Q: What does r2SCAN give for AuSn₂ (Pnnm) (+4.5% biaxial (010) strain at constant perpendicular cell length) (remark: without LO-TO splitting)?
A: The top optical phonon is 132 cm-1.

Task: estimate the PET-MAD-S 1.6 (machine-learned potential) result for CsK2RbAu2P2 (Pm) (+2% biaxial strain in the (001) plane, other dimensions held) (remark: without LO-TO splitting).
Answer: top optical phonon 286 cm-1